Calculated properties

According to HSE06+BSE, LuAsO4 (P4/nbm) (remark: doubtful) has a lowest direct exciton binding energy of 0.675 eV, a lowest optically allowed excitonic transition energy of 4.575 eV and a n at 589 nm including e–h interaction of 2.011.
According to r2SCAN+rVV10, sodium uranium tin selenide (Na<sub>3</sub>USn<sub>2</sub>Se<sub>6</sub>) (No. 12) has an unsigned on-site spin magnetic moment (U, w/ SOC) of 1.26 Bohr magnetons.
At the CCSD(T) embedded in RPA+ level, oxygen-vacancy-assisted migration of oxygen-site nitrogen in yttrium aluminum oxide (Y<sub>3</sub>Al<sub>5</sub>O<sub>12</sub>) (garnet, 1+ charge state) (remark: this method missed its lab check) shows a 3D migration barrier of 1.52 eV.
At the r2SCAN level, calcium zinc silicide (Ca<sub>2</sub>ZnSi<sub>3</sub>) (No. 69) shows a mean Bader charge on calcium atoms of 1.37 e, a mean Bader charge on zinc atoms of -0.39 e and a mean Bader charge on silicon atoms of -0.78 e.
According to HSE06, a TeO<sub>2</sub>(110) slab (No. 26) (terminated by O over TeO, from the bulk band edges) has a surface electron affinity (EA) of 3.45 eV.
At the r2SCAN level, TaRhCu2 (I-4m2) (remark: elastically unstable) shows a volumetric mass density of 12.6 g/cm³.
At the LDA level, intermetallic ZrInSn<sub>2</sub> (No. 123) shows a DOS within ~0.2 eV of E<sub>F</sub> of 0.723 states/eV per atom and a mean carrier speed at the Fermi energy of 5.521 10⁵ m/s.
According to r2SCAN+rVV10, calcium manganese sulfide (CaMn<sub>8</sub>S<sub>16</sub>) (No. 164) (at a temperature of 600 K) has a phonon frequency below which 50% of the heat is carried for a grain size of 100 nm of 83 1/cm and a phonon frequency below which 90% of the heat is carried for a grain size of 100 nm of 171 1/cm.